* rhombohedral FePd2Ag (#166): DFT (r2SCAN) magnetisation 0.72 T, spin polarisation at Fermi level -50 %